Computed values

Q: What does r2SCAN+SOC give for p-type conduction in ordered Mg$_{0.5}$Cd$_{0.5}$Se$_{0.5}$S$_{0.5}$ (space group R3m)?
A: The (PF/τ)_max (600 K, abs(S) ≥ 100 μV/K) is 17 ×10¹⁰ W/(m K² s).